First-principles data

vdW-DF-cx run on InSn [I41/amd] finished: cell volume V (8 atoms) = 217.2 Å³
PET-MAD-S 1.6+D3(BJ) (machine-learned potential) run on HfZrS4 [C2/m, monoclinic] finished: cell volume V = 275.9 Å³, number of formula units Z = 2
hybrid DFT (HSE06) run on Mg2CdZn2Te5 [I-4m2, tetragonal] finished: cell volume V = 642.2 Å³, number of formula units Z = 2
r2SCAN+rVV10 run on AlAsO3 [P6322, hexagonal] finished: cell volume V (Z = 4) = 246.4 Å³
DFT-PBEsol run on rhombohedral GaLaO3 finished: cell volume V (hexagonal axes, Z = 6) = 350.6 Å³, volume per atom = 11.69 Å³
DFT (r2SCAN) run on MgPdZn2Ga [Cmcm, orthorhombic] finished: cell volume V (Z = 4) = 320.2 Å³, volume per atom = 16.01 Å³
DFT (r2SCAN) run on CaAu2Se2 [P-3m1, trigonal] finished: cell volume V (5 atoms) = 122.2 Å³, volume per atom = 24.45 Å³
DFT-PBEsol run on TiNb3Co8Al4 [Pm-3m, cubic] finished: cell volume V (16 atoms) = 201.2 Å³
DFT-PBEsol run on Au4CuSn [Cmmm, orthorhombic] finished: cell volume V = 203.3 Å³, number of atoms in the cell = 12
PET-OMat-S (machine-learned potential) run on MgCdSe2 [I-42d, tetragonal] finished: cell volume V = 453.7 Å³, number of atoms in the cell = 16
hybrid DFT (HSE06) run on CuAl2-type CuIn2 [I4/mcm] finished: cell volume V (12 atoms) = 240.0 Å³
MACE-MPA-0 (machine-learned potential) run on ZrHfN [Pmn21, orthorhombic] finished: cell volume V (6 atoms) = 94.64 Å³, volume per atom = 15.77 Å³
CHGNet 0.3.0 (machine-learned potential) run on NaAg3Li4S4 [P-43m, cubic] finished: cell volume V = 222.8 Å³, number of atoms in the cell = 12, volume per atom = 18.56 Å³
DFT (r2SCAN) run on NaMgHf3N5 [Cm, monoclinic] finished: cell volume V = 232.6 Å³, number of formula units Z = 2
DFT-PBEsol run on Na3YBr6 [Fm-3m, cubic] finished: cell volume V (40 atoms) = 1352 Å³
r2SCANh run on Tl2HgSnTe4 [I-42m, tetragonal] finished: cell volume V (Z = 2) = 541.9 Å³, volume per atom = 33.87 Å³
PET-MAD-S 1.6 (machine-learned potential) run on Mo3InSe3 [P63/m, hexagonal] finished: cell volume V (14 atoms) = 323.5 Å³
MACE-MPA-0 (machine-learned potential) run on SiGe3N4O2 [P1, triclinic] finished: cell volume V = 137.1 Å³, number of formula units Z = 1
r2SCAN+U run on Sr3Fe2TiO9 [P4/mmm, tetragonal] finished: cell volume V (Z = 1) = 174.0 Å³, volume per atom = 11.60 Å³
optB88-vdW run on MgZnCo2F10 [C2] finished: cell volume V = 344.9 Å³, number of formula units Z = 2, volume per atom = 12.32 Å³
DFT (r2SCAN) run on Cs3Co2(ClO4)Cl6 [Cmm2, orthorhombic] finished: cell volume V (Z = 2) = 817.6 Å³
SCAN run on cubic BaF2 finished: cell volume V = 235.2 Å³, number of formula units Z = 4
PET-OMat-S (machine-learned potential) run on InAlPAs [Pmm2, orthorhombic] finished: cell volume V = 99.29 Å³, number of formula units Z = 1
GFN1-xTB (tight binding) run on MoWSe6 [Amm2, orthorhombic] finished: cell volume V = 366.2 Å³, number of formula units Z = 2
DFT-PBEsol run on KTlH2F4 [I422, tetragonal] finished: cell volume V = 230.8 Å³, number of formula units Z = 2
hybrid DFT (HSE06) run on rock salt SrTe [Fm-3m, cubic] finished: cell volume V = 300.6 Å³, number of formula units Z = 4
DFT-PBEsol run on NaCl-type GdAs finished: cell volume V (Z = 4) = 195.8 Å³
DFT (LDA) run on MnPdNi2 [R3m, rhombohedral] (remark: not the ground state; doubtful) finished: cell volume V (hexagonal axes, Z = 3) = 133.9 Å³
PET-OMat-S+D3(BJ) (machine-learned potential) run on SnGe5N8 [R-3m, rhombohedral] finished: cell volume V (hexagonal axes) = 444.4 Å³, number of formula units Z = 3
PET-OMat-S (machine-learned potential) run on Ru4PtCu3Al8 [Amm2, orthorhombic] finished: cell volume V = 434.7 Å³, number of formula units Z = 2
PET-OMAD-S (machine-learned potential) run on Ca4Rh4SnSi2GeN4 [Pm] finished: cell volume V (16 atoms) = 261.1 Å³
DFT (r2SCAN) run on FeSi-type TcSi finished: cell volume V = 106.9 Å³, number of formula units Z = 4